Calculated properties

Formula	Symmetry	Theory	Average total dielectric constant (electronic + ionic)	Mean energy ⟨ħω⟩ of the polar phonon modes [meV]	Mean phonon frequency [meV]
ordered In0.5Al0.5Sb	I-42d, no. 122	r2SCAN meta-GGA	13.7	26	20